{"compound": "orthorhombic Ag2SiTe3", "space_group": "Imm2", "method": "r2SCAN+rVV10", "ρλ along the worst axis [×10⁻¹⁶ Ω m²]": 398}
{"compound": "rhombohedral Ta7Cu6", "space_group": "R-3m", "system": "under biaxial strain of +1.5% in the (0001) plane, other dimensions fixed", "method": "ADP (force field)", "ΔE vs. the undeformed cell [meV atom⁻¹]": 7.821, "⟨σ_∥⟩ (tension positive) [GPa]": 5.242}